an index that was given by hand gives tetragonal Rh3AgIn4 [P4/mmm] (gap: HSE06) (remark: with an index that was given by hand) a reticle-induced offset in best focus between two pitches of 14.1 nm, a film thickness required to reach an optical density of 3 at 193 nm of 57 nm, a photomask dense-line image contrast of 92.7 %, a 193 nm refractive index (RI) of the film of 0.95 and a 193 nm k value of the film of 2.00. an index that was given by hand predicts that rhombohedral CaTiAs2 [R-3m] (gap: HSE06) (remark: with an index that was given by hand) has a reticle-induced offset in best focus between two pitches of 8.8 nm, a film thickness required to reach an optical density of 3 at 193 nm of 58 nm, a photomask dense-line image contrast of 94.5 %, a 193 nm refractive index (RI) of the film of 1.45 and a 193 nm k value of the film of 1.90.